Simulation summary

Q: What does r2SCAN+U+rVV10 give for titanium trichloride (TiCl3) (P-1, triclinic)?
A: The band gap pressure coefficient is -82.3 meV/GPa, the calculated band gap volume deformation potential is 1.40 eV, the calculated direct-gap volume deformation potential aV is 1.49 eV, the volume scaling exponent of the magnetic moment is 0.08 and the bulk modulus under hydrostatic loading is 17.0 GPa.

Q: What does r2SCAN+rVV10 give for 4H-cadmium bromide?
A: The band gap pressure coefficient is 3.8 meV/GPa, the calculated band gap volume deformation potential is -0.07 eV, the calculated direct-gap volume deformation potential aV is -0.07 eV and the bulk modulus under hydrostatic loading is 19.3 GPa.

Q: What does DFT (r2SCAN) give for Ag3(PO4)2 (P21/c)?
A: The band gap pressure coefficient is 35.8 meV/GPa, the calculated band gap volume deformation potential is -2.74 eV, the calculated direct-gap volume deformation potential aV is -2.86 eV, the volume scaling exponent of the magnetic moment is -1.06 and the bulk modulus under hydrostatic loading is 76.5 GPa.

Task: estimate the r2SCAN+rVV10 result for C10H16MnO9S (P21, monoclinic).
Answer: band gap pressure coefficient -122 meV/GPa, calculated band gap volume deformation potential 2.48 eV, calculated direct-gap volume deformation potential aV 2.42 eV, volume scaling exponent of the magnetic moment 0.00 and bulk modulus under hydrostatic loading 20.4 GPa

Task: estimate the r2SCAN+U result for HfMn2Ba3O9 (P63/mmc, hexagonal).
Answer: band gap pressure coefficient 34.9 meV/GPa, calculated band gap volume deformation potential -5.11 eV, calculated direct-gap volume deformation potential aV -4.47 eV, volume scaling exponent of the magnetic moment 0.43 and bulk modulus under hydrostatic loading 146 GPa

Task: estimate the DFT (r2SCAN) result for Cu3Nd3Sb4 (I-43d, cubic) (remark: 4f levels left out).
Answer: band gap pressure coefficient -1.3 meV/GPa, calculated band gap volume deformation potential 0.10 eV, calculated direct-gap volume deformation potential aV -0.75 eV and bulk modulus under hydrostatic loading 78.2 GPa

Q: What does DFT (r2SCAN) give for CsAuNH3 (C2/c, monoclinic)?
A: The band gap pressure coefficient is -8.6 meV/GPa, the calculated band gap volume deformation potential is 0.12 eV, the calculated direct-gap volume deformation potential aV is -0.65 eV and the bulk modulus under hydrostatic loading is 14.3 GPa.

Q: What does r2SCAN+U give for NiCO4 (P21)?
A: The band gap pressure coefficient is -23.9 meV/GPa, the calculated band gap volume deformation potential is 1.73 eV, the volume scaling exponent of the magnetic moment is 0.06 and the bulk modulus under hydrostatic loading is 72.4 GPa.

Task: estimate the DFT (r2SCAN) result for Co2TaScSb2 (Pmn21, orthorhombic).
Answer: band gap pressure coefficient 1.8 meV/GPa, calculated band gap volume deformation potential -0.27 eV, calculated direct-gap volume deformation potential aV -0.58 eV and bulk modulus under hydrostatic loading 146 GPa

Task: estimate the DFT (r2SCAN) result for Ag3ScF6 (P6322).
Answer: band gap pressure coefficient -19.5 meV/GPa, calculated band gap volume deformation potential 0.92 eV and bulk modulus under hydrostatic loading 47.2 GPa

Task: estimate the DFT (r2SCAN) result for WEr2O6 (P2/c, monoclinic) (remark: 4f levels left out).
Answer: band gap pressure coefficient 8.8 meV/GPa, calculated band gap volume deformation potential -1.55 eV, calculated direct-gap volume deformation potential aV -1.70 eV and bulk modulus under hydrostatic loading 176 GPa

Q: What does r2SCAN+rVV10 give for C15H10KNO5 (P21, monoclinic)?
A: The band gap pressure coefficient is -28.5 meV/GPa, the calculated band gap volume deformation potential is 0.64 eV, the calculated direct-gap volume deformation potential aV is 0.51 eV and the bulk modulus under hydrostatic loading is 22.5 GPa.

Q: What does r2SCAN+U give for NaLiNiPO4F (P21/c, monoclinic)?
A: The band gap pressure coefficient is 11.2 meV/GPa, the calculated band gap volume deformation potential is -1.07 eV, the calculated direct-gap volume deformation potential aV is -2.38 eV, the volume scaling exponent of the magnetic moment is -0.01 and the bulk modulus under hydrostatic loading is 95.9 GPa.

Task: estimate the DFT (r2SCAN) result for CsCuO2 (Cmcm).
Answer: band gap pressure coefficient 5.9 meV/GPa, calculated band gap volume deformation potential -0.18 eV, calculated direct-gap volume deformation potential aV 0.25 eV and bulk modulus under hydrostatic loading 29.6 GPa

Q: What does r2SCAN+rVV10 give for KSeH (R3m, rhombohedral)?
A: The band gap pressure coefficient is 118 meV/GPa, the calculated band gap volume deformation potential is -1.79 eV, the calculated direct-gap volume deformation potential aV is -1.79 eV and the bulk modulus under hydrostatic loading is 15.2 GPa.

Q: What does DFT (r2SCAN) give for W2EuKO8 (C2/c, monoclinic)?
A: The band gap pressure coefficient is 21.1 meV/GPa, the calculated band gap volume deformation potential is -1.85 eV, the calculated direct-gap volume deformation potential aV is -2.27 eV, the volume scaling exponent of the magnetic moment is 0.15 and the bulk modulus under hydrostatic loading is 87.5 GPa.

Task: estimate the DFT (r2SCAN) result for InBi3O6 (R-3, rhombohedral).
Answer: band gap pressure coefficient -43.3 meV/GPa, calculated band gap volume deformation potential 3.02 eV, calculated direct-gap volume deformation potential aV 2.61 eV and bulk modulus under hydrostatic loading 69.8 GPa

Q: What does DFT (r2SCAN) give for CaP2S6 (C2/c)?
A: The band gap pressure coefficient is -86.1 meV/GPa, the calculated band gap volume deformation potential is 2.16 eV, the calculated direct-gap volume deformation potential aV is 2.30 eV and the bulk modulus under hydrostatic loading is 25.1 GPa.

Q: What does r2SCAN+rVV10 give for C6H15BrN3NaO3 (P31c)?
A: The band gap pressure coefficient is 110 meV/GPa, the calculated band gap volume deformation potential is -2.53 eV, the calculated direct-gap volume deformation potential aV is -2.62 eV and the bulk modulus under hydrostatic loading is 23.1 GPa.

Task: estimate the r2SCAN+rVV10 result for C36H44 (P-1, triclinic).
Answer: band gap pressure coefficient -112 meV/GPa, calculated band gap volume deformation potential 1.50 eV, calculated direct-gap volume deformation potential aV 0.92 eV and bulk modulus under hydrostatic loading 13.4 GPa

Q: What does r2SCAN+rVV10 give for C4H6AgN3 (I-42d, tetragonal)?
A: The band gap pressure coefficient is -190 meV/GPa, the calculated band gap volume deformation potential is 3.65 eV, the calculated direct-gap volume deformation potential aV is 1.62 eV and the bulk modulus under hydrostatic loading is 19.2 GPa.

Task: estimate the DFT (r2SCAN) result for BiAg3S3 (R3c, rhombohedral).
Answer: band gap pressure coefficient -106 meV/GPa, calculated band gap volume deformation potential 3.22 eV, calculated direct-gap volume deformation potential aV 2.47 eV and bulk modulus under hydrostatic loading 30.4 GPa

Q: What does r2SCAN+rVV10 give for SnCaBa2Te4 (P2/m, monoclinic)?
A: The band gap pressure coefficient is -109 meV/GPa, the calculated band gap volume deformation potential is 4.08 eV and the bulk modulus under hydrostatic loading is 37.3 GPa.

Q: What does r2SCAN+rVV10 give for Y2S3 (R-3c)?
A: The band gap pressure coefficient is -12.4 meV/GPa, the calculated band gap volume deformation potential is 0.96 eV, the calculated direct-gap volume deformation potential aV is 0.04 eV and the bulk modulus under hydrostatic loading is 77.5 GPa.

Task: estimate the r2SCAN+U result for FeV2O10P2 (P21/c, monoclinic).
Answer: band gap pressure coefficient -32.0 meV/GPa, calculated band gap volume deformation potential 2.99 eV, calculated direct-gap volume deformation potential aV 2.99 eV, volume scaling exponent of the magnetic moment 0.07 and bulk modulus under hydrostatic loading 93.2 GPa

Q: What does r2SCAN+rVV10 give for C8H5N4NaO4 (P-1, triclinic)?
A: The band gap pressure coefficient is -17.6 meV/GPa, the calculated band gap volume deformation potential is 0.26 eV, the calculated direct-gap volume deformation potential aV is 0.25 eV and the bulk modulus under hydrostatic loading is 14.9 GPa.

Q: What does DFT (r2SCAN) give for Sr2PN3 (Cmce, orthorhombic)?
A: The band gap pressure coefficient is 21.4 meV/GPa, the calculated band gap volume deformation potential is -2.36 eV, the calculated direct-gap volume deformation potential aV is -2.70 eV and the bulk modulus under hydrostatic loading is 110 GPa.

Task: estimate the DFT (r2SCAN) result for Tb(HCO2)3 (R3m) (remark: 4f levels left out).
Answer: band gap pressure coefficient -18.6 meV/GPa, calculated band gap volume deformation potential 1.73 eV, calculated direct-gap volume deformation potential aV 1.73 eV and bulk modulus under hydrostatic loading 92.9 GPa

Task: estimate the r2SCAN+U result for cobaltomenite (CoSeO3·2H2O).
Answer: band gap pressure coefficient -4.8 meV/GPa, calculated band gap volume deformation potential 0.24 eV, calculated direct-gap volume deformation potential aV 0.25 eV, volume scaling exponent of the magnetic moment -0.01 and bulk modulus under hydrostatic loading 49.4 GPa

Task: estimate the DFT (r2SCAN) result for AgCaSeF (P4/nmm, tetragonal).
Answer: band gap pressure coefficient 43.2 meV/GPa, calculated band gap volume deformation potential -2.85 eV, calculated direct-gap volume deformation potential aV -2.85 eV and bulk modulus under hydrostatic loading 65.8 GPa

Q: What does r2SCAN+rVV10 give for MnMg4Se5 (I-4, tetragonal)?
A: The band gap pressure coefficient is 65.0 meV/GPa, the calculated band gap volume deformation potential is -3.37 eV, the calculated direct-gap volume deformation potential aV is -3.38 eV, the volume scaling exponent of the magnetic moment is 0.02 and the bulk modulus under hydrostatic loading is 51.8 GPa.

Task: estimate the DFT (r2SCAN) result for Na2Ge2S5 (Cmcm).
Answer: band gap pressure coefficient -125 meV/GPa, calculated band gap volume deformation potential 2.52 eV, calculated direct-gap volume deformation potential aV 2.18 eV and bulk modulus under hydrostatic loading 20.1 GPa